Calculated properties

- Hg2ZnSe3 in Cc: r2SCAN+rVV10 entropy of lattice vibrations at 50 K 69.0 J/(mol K), entropy of lattice vibrations at 100 K 132.6 J/(mol K), entropy of lattice vibrations at 200 K 221.4 J/(mol K), entropy of lattice vibrations at 298 K 277.8 J/(mol K), entropy of lattice vibrations at 600 K 380.4 J/(mol K), entropy of lattice vibrations at 1000 K 456.6 J/(mol K)
- La2YSn in P4/mmm: r²SCAN energy above the hull (EAH) 68 meV per atom, cohesive energy 4.32 eV atom⁻¹, total density of states (TDOS) at EF 1.03 per eV per atom, Sommerfeld constant without mass enhancement 9.72 mJ/(mol K²), ρ 6.57 g cm⁻³, spin-orbit-corrected formation energy per atom -0.510 eV atom⁻¹
- Li3Au3Zn2 in Immm: r²SCAN energy above the hull (EAH) 2 meV per atom, cohesive energy 2.70 eV atom⁻¹, total density of states (TDOS) at EF 0.22 per eV per atom, Sommerfeld constant without mass enhancement 4.24 mJ/(mol K²), ρ 10.4 g cm⁻³, spin-orbit-corrected formation energy per atom -0.466 eV atom⁻¹
- La4Bi4O3S8F in I-42m: r2SCAN+rVV10 energy above the hull (EAH) 2 meV per atom, cohesive energy 5.10 eV atom⁻¹, total density of states (TDOS) at EF 0.19 per eV per atom, Sommerfeld constant without mass enhancement 8.8 mJ/(mol K²), ρ 6.41 g cm⁻³, spin-orbit-corrected formation energy per atom -2.010 eV atom⁻¹
- germanium-tellurium-selenium-sulfur glass (13 at.% Ge, 8 at.% Te, 53 at.% Se and 26 at.% S): r2SCAN+rVV10 (remark: a learned potential made the glass) phonon entropy Sph (T = 300 K) 4.81 k_B per atom, ZPE 30.5 meV per atom
- Ti3S3Se2Te in P3m1: PBEsol+DMFT Sommerfeld parameter γ 10.377 mJ/(mol K²)
- germanium-antimony-selenium-sulfur glass (10 at.% Ge, 28 at.% Sb, 52 at.% Se and 10 at.% S): r2SCAN+rVV10 (remark: a learned potential made the glass) phonon entropy Sph (T = 300 K) 5.05 k_B per atom, ZPE 25.9 meV per atom
- Cu3Ru4O12 in Im-3: r²SCAN energy above the hull (EAH) 0.0 meV per atom, cohesive energy 4.75 eV atom⁻¹, total density of states (TDOS) at EF 0.25 per eV per atom, Sommerfeld constant without mass enhancement 11.2 mJ/(mol K²), ρ 6.61 g cm⁻³